Computed values

KLiCdO2 (P3m1); DD-RSH-CAM; computed band-gap energy: 3.92 eV
triclinic C$_{9}$H$_{10}$EuNO$_{12}$ (P$\bar{1}$); HSE06; computed band-gap energy: 2.94 eV
triclinic C$_{30}$H$_{38}$N$_{6}$O$_{4}$ (P$\bar{1}$); HSE06; computed band-gap energy: 3.80 eV
KBa2PCl2 (P-3m1); HSE06; computed band-gap energy: 2.11 eV
tetragonal SrY$_{4}$Rh$_{5}$ intermetallic (P4/mmm); BLYP; computed band-gap energy: 0.00 eV
CdO (P3m1); HSE06; computed band-gap energy: 1.05 eV; vs observed: CdO (Fm-3m): optical gap 2.3 eV (undoped)
tetragonal strontium copper nitride (Sr$_{5}$Cu$_{2}$N$_{4}$) (P4/ncc); HSE06; computed band-gap energy: 0.77 eV
monoclinic ReMoVSe$_{5}$Te (Cm); HSE06+D3; computed band-gap energy: 1.18 eV
Cu2Mn3GaO8 (P43212); HSE06; computed band-gap energy: 1.32 eV
tetragonal WOCl$_{4}$ (I4); HSE06; computed band-gap energy: 2.90 eV
monoclinic CCl$_{3}$F$_{3}$Ge (C2/m), +1% strain applied along the [100] axis; HSE06+D3; computed band-gap energy: 6.46 eV
Sc2TiCu3 (Cmmm), on the lattice of Sc2TiPd3; HSE03; computed band-gap energy: 0.00 eV
usovite-type Ba$_{2}$CaCuFe$_{2}$F$_{14}$; HSE06; computed band-gap energy: 4.69 eV
orthorhombic magnesium zinc telluride (Mg$_{2}$ZnTe$_{3}$) (Cmc2$_{1}$); HSE06; computed band-gap energy: 3.03 eV
orthorhombic molybdenum iridium platinum boride (Mo$_{2}$Ir$_{2}$PtB$_{5}$) (Amm2); r²SCAN; computed band-gap energy: 0.00 eV
rhombohedral indium gallium aluminum phosphide (In$_{3}$Ga$_{2}$Al$_{2}$P$_{7}$) (R3m); PBE0; computed band-gap energy: 2.44 eV
triclinic C$_{18}$H$_{12}$CuN$_{6}$S$_{4}$ (P$\bar{1}$); HSE06; computed band-gap energy: 1.94 eV
orthorhombic cesium erbium cadmium telluride (CsErCdTe$_{3}$) (Cmcm); HSE06 (remark: 4f levels left out); computed band-gap energy: 2.20 eV
rhombohedral tantalum cobalt nickel silicide (TaCoNiSi$_{3}$) (R3m); HSE12s (remark: doubtful: the gap is so narrow that the bands may be crossed or inverted); computed band-gap energy: 0.02 eV
triclinic K$_{2}$SiS$_{3}$ (P$\bar{1}$); r2SCAN+rVV10; computed band-gap energy: 3.22 eV
monoclinic N$_{2}$S$_{3}$O$_{2}$ (C2/c); HSE06; computed band-gap energy: 2.14 eV
FePO$_{4}$-II; HSE06; computed band-gap energy: 3.39 eV
Ba2Ca2SeSTe2 (Pm, no. 6), (1+1) SL; r²SCAN; computed band-gap energy: 1.82 eV
cubic cesium protactinium uranium oxide (Cs$_{4}$Pa$_{3}$UO$_{12}$) (Im$\bar{3}$m); HSE06; computed band-gap energy: 3.96 eV
rhombohedral Cd$_{4}$MgSTe$_{4}$ (R3m); GW (G0W0@r2SCAN); computed band-gap energy: 1.34 eV
hexagonal manganese ruthenium arsenide (MnRuAs) (P$\bar{6}$2m); r²SCAN; computed band-gap energy: 0.00 eV
tetragonal AcOCl (P4/nmm), (100) face, 10.5 Å slab; optPBE-vdW; computed band-gap energy: 3.31 eV
infinite-layer SrCuO$_{2}$ (P4/mmm); HSE06; computed band-gap energy: 2.15 eV; vs observed: SrCuO2 (phase not stated): optical gap 1.8 eV
tetragonal lithium thallium vanadium selenide (Li$_{2}$TlVSe$_{4}$) (I$\bar{4}$2m); HSE06; computed band-gap energy: 1.45 eV
tetragonal palladium zinc antimonide (Pd$_{9}$ZnSb$_{2}$) (P4/mmm); r²SCAN; computed band-gap energy: 0.00 eV
monoclinic lithium nickel iron oxide (Li$_{4}$NiFeO$_{6}$) (C2); HSE06; computed band-gap energy: 2.66 eV
tetragonal Li$_{2}$ClBr (I$\bar{4}$2d); HSE06; computed band-gap energy: 6.51 eV